a hydrogen-like model (on r²SCAN+rVV10's band mass) predicts that a tellurium monovacancy in scandium sesquitelluride (Sc2Te3) in Fddd, No. 70 (remark: a hydrogen-like estimate) has a depth of the deepest anion vacancy level from the nearest band edge (HSE06) of 0.04 eV and a depth of the defect donor level from the conduction band edge (HSE06 hybrid functional) of 0.01 eV.